Calculated properties

Compound	Space group	System	Theory	Result
AlCa3LiAs2S2	R3m	-	r2SCAN+rVV10, harmonic	upper-to-lower edge frequency ratio of the lowest phonon band gap (r2SCAN, 1 if no gap) 1.04; zero-point energy (r2SCAN) 40.4 meV/atom; harmonic vibrational entropy at 298 K from r2SCAN 248.4 J/(mol K)
RhPdO2	R-3m	-2% uniaxial strain along [11-20]	PBEsol+DMFT	Sommerfeld coefficient γ 1.720 mJ/(mol K²)
Pd3Ni3Se8	R-3m	-	DFT (r2SCAN)	ΔE_hull 32 meV/atom; crystal binding energy relative to isolated atoms 3.65 eV atom⁻¹; density of states at the Fermi energy 0.54 per eV per atom; unrenormalised electronic heat capacity coefficient 17.6 mJ/(mol K²); theoretical density 6.97 g/cm^3
Zn9Co4Zr11	Cmmm	-	DFT (r2SCAN)	ΔE_hull 8 meV/atom; crystal binding energy relative to isolated atoms 4.27 eV atom⁻¹; density of states at the Fermi energy 0.55 per eV per atom; unrenormalised electronic heat capacity coefficient 31.2 mJ/(mol K²); theoretical density 7.28 g/cm^3
Zr4MnSe8	C2/m	-	DFT (r2SCAN)	ΔE_hull 0.0 meV/atom; crystal binding energy relative to isolated atoms 5.05 eV atom⁻¹; density of states at the Fermi energy 0.33 per eV per atom; unrenormalised electronic heat capacity coefficient 10.1 mJ/(mol K²); theoretical density 5.58 g/cm^3
Ni2MgLa2	Immm	-	DFT (r2SCAN)	ΔE_hull 52 meV/atom; crystal binding energy relative to isolated atoms 3.97 eV atom⁻¹; density of states at the Fermi energy 0.85 per eV per atom; unrenormalised electronic heat capacity coefficient 10.00 mJ/(mol K²); theoretical density 6.24 g/cm^3
ZnIrNb	Cmcm	-	PBEsol+DMFT	Sommerfeld coefficient γ 3.714 mJ/(mol K²)
ZnFe14Ge	Cmmm	-	DFT (r2SCAN)	ΔE_hull 23 meV/atom; crystal binding energy relative to isolated atoms 4.43 eV atom⁻¹; density of states at the Fermi energy 0.47 per eV per atom; unrenormalised electronic heat capacity coefficient 17.8 mJ/(mol K²); theoretical density 7.99 g/cm^3